{"compound": "Rb2AgCoCl6", "space_group": "C2/m", "method": "r²SCAN+U+rVV10", "cell volume V (Z = 2) [Å³]": 518.8, "volume per atom [Å³]": 25.94}